{"formula": "NbRhCo4", "sg": "No. 216", "xc": "PBEsol+DMFT", "largest persistent d-electron local moment in the paramagnet [μB]": 0.626, "max. d-shell μ_inst [μB]": 1.750, "quasiparticle mass enhancement": 1.870}
{"formula": "MnNi5Cu6", "sg": "Immm", "xc": "PBEsol+DMFT", "largest persistent d-electron local moment in the paramagnet [μB]": 3.544, "max. d-shell μ_inst [μB]": 3.689}